Simulation summary

Sr2PdAl3 in R-3m | r²SCAN (remark: metallic, and in good metals electrons carry most of the heat) | bulk-to-shear modulus ratio 1.58 | speed of sound (longitudinal) 4.98 km/s | transverse acoustic velocity 2.92 km/s | average sound speed v_avg 3.24 km/s | θ_Debye 342 K | κph,min 0.76 W/(m K)
SrCa2P2 in P-3m1, O(P), in the growth regime where the defect forms most readily | r2SCAN+rVV10 with HSE06 band edges | defect formation enthalpy with the Fermi energy at midgap 1.01 eV
Sc4MgSnC2 in P-6m2 | r²SCAN | absorption cross section per unit volume of a small sphere in water from 400 to 700 nm 22 μm²/μm³ | absorption cross section per unit volume of a small sphere in water from 700 to 1350 nm 6.2 μm²/μm³
Li2Te (110) (Fm-3m) covered by La2Hf2O7 (110) (Fd-3m) | r2SCAN+rVV10 with HSE06 band edges | valence band offset (La2Hf2O7 relative to Li2Te) -2.11 eV | conduction band offset (La2Hf2O7 relative to Li2Te) 0.88 eV
Mn6SSeTe4 in P3m1 | MACE-MPA-0 (machine-learned potential) | volume per atom 30.2 Å3/atom
baddeleyite-type HfO2, Ca(Hf)–Lu(Hf) complex | r²SCAN (remark: the host may rearrange around Ca_Hf–Lu_Hf(+1); the host may rearrange around Ca_Hf–Lu_Hf(0)) | (+1/0) charge transition level above the VBM -0.27 eV
Y5NiAg4 in P4/mmm | r²SCAN | shear modulus 29.1 GPa | elastic modulus (E) 77.3 GPa | transverse contraction ratio 0.33 | density 6.79 g/cm3 | hydrostatic bulk modulus 75.0 GPa | universal anisotropy factor AU 0.03
Cs2RbCeF6 in P21/c | r2SCAN+U shifted to the HSE06 gap | threshold energy for direct absorption of 1 per micrometer 5.22 eV | calculated onset energy in excess of the band gap Eg 1.40 eV | threshold energy for direct absorption of 10 per micrometer 9.29 eV | α_dir(589 nm) 0.00 per μm | maximum theoretical PV efficiency for a 0.5-micrometer-thick absorber (direct absorption only) 0.0 %
CoAl2Si2 in C2/m | r²SCAN | stiffness coefficient c11 284 GPa | stiffness coefficient c12 87.4 GPa | stiffness coefficient c13 70.8 GPa | stiffness coefficient c22 213 GPa | stiffness coefficient c23 88.1 GPa | stiffness coefficient c33 238 GPa
CaIn2Se4 in I422 | r2SCAN+D3(BJ)-ATM | calculated lowest direct bandgap 2.238 eV
ScPtSi3 in P2/m | r²SCAN | free-carrier plasma energy without interband screening 3.81 eV | lowest bare plasma energy over all polarisations 2.24 eV | lowest bulk plasmon energy 18.60 eV | solar absorptivity of the opaque material 46 % | luminous transmittance of a 10 nm thick film 25 % | spectral extent of optical hyperbolicity 0.00 eV
KAu3S2 in R-3m | HSE (remark: doubtful: it includes the strain energy of another functional's geometry) | E_form -0.07 eV atom⁻¹
Ga4Al3P4As3 in R3m | r²SCAN | calculated lowest direct bandgap 1.629 eV
Ag2ScCl5 in Cmcm | r2SCAN+rVV10 | hole mass parallel to the c-axis 1.7 mₑ | mh* (∥ a) 3.3 mₑ | hole eff. mass (b direction) 29 mₑ
Ba2Cu4Sb3As in P-4m2 | r²SCAN | interband ε2 averaged over 800–2500 nm 17
Ag6Al5 in P1 | r²SCAN | color coordinate L* 90 | colour parameter a* 0.00 | CIELAB b* 4 | chroma (C*ab) 4